Calculated properties

| Crystal | Space group | Theory | Result |
|---|---|---|---|
| WVC2 | Pmm2 | PET-MAD-S 1.6 (machine-learned potential) | unit cell volume 39.44 Å³; number of atoms in the cell 4 |
| C8H6Cl2CuN2 | C2/m | r2SCAN+rVV10 | volume of the unit cell (76 atoms) 815.5 Å³ |
| cubic Rh7Al | Fm-3m, #225 | optB86b-vdW | volume of the conventional unit cell (32 atoms) 438.4 Å³ |
| RaPt2 | Fd-3m | r2SCAN meta-GGA | conventional cell volume 534.7 Å³; number of atoms in the cell 24; volume per atom 22.28 Å³ |